Simulation summary

compound & symmetry & case & functional & result & observed \\
\hline
Rb$_2$TiTeSe$_2$ & Cmcm, No. 63 & - & r²SCAN+rVV10 & calculated minimum direct energy gap 0.97 eV; calculated band gap including spin-orbit coupling 0.93 eV & - \\
Fr$_2$LiAlP$_2$ & Ibam, No. 72 & - & HSE & calculated minimum direct energy gap 2.17 eV; calculated band gap including spin-orbit coupling 2.01 eV; calculated smallest direct gap including spin–orbit coupling (SOC) 2.10 eV & - \\
KTlZnCl$_4$ & P2$_1$/m, No. 11 & - & HSE & calculated minimum direct energy gap 5.52 eV; calculated band gap including spin-orbit coupling 5.12 eV; calculated smallest direct gap including spin–orbit coupling (SOC) 5.23 eV & - \\
K2Hf3O6(O2) & P-1 & - & r²SCAN0 & calculated minimum direct energy gap 7.01 eV; crystallographic density D$_x$ 6.16 g/cc; energy relative to competing phases 119 meV/atom & - \\
SrYMgTaO$_6$ & P2$_1$, No. 4 & - & HSE & calculated minimum direct energy gap 6.06 eV & - \\
rock-salt PbTe & Fm-3m, No. 225 & on the r2SCAN+rVV10 structure & G0W0@PBE & calculated minimum direct energy gap 1.12 eV & smallest direct gap = 0.32 eV (rocksalt, 300 K) \\
C$_5$H$_9$N$_2$NaO$_6$ & P-1, No. 2 & - & r²SCAN+rVV10 & calculated minimum direct energy gap 2.25 eV & - \\
Ba2Be2HfO6 & R-3m & - & HSE & calculated minimum direct energy gap 6.31 eV; calculated band gap including spin-orbit coupling 6.30 eV; calculated smallest direct gap including spin–orbit coupling (SOC) 6.30 eV & - \\
Rb$_2$LiMnH$_6$ & P-3m1, No. 164 & - & HSE & calculated minimum direct energy gap 2.91 eV & - \\
Cs$_2$MnCl$_5$ & I4mm, No. 107 & - & HSE & calculated minimum direct energy gap 2.30 eV & - \\
Ag$_2$HgSnSe$_3$S & Cm, No. 8 & - & HSE & calculated minimum direct energy gap 0.61 eV; calculated band gap including spin-orbit coupling 0.54 eV; calculated smallest direct gap including spin–orbit coupling (SOC) 0.54 eV & - \\
RbBiO$_2$ & C2/c, No. 15 & - & HSE & calculated minimum direct energy gap 2.96 eV & - \\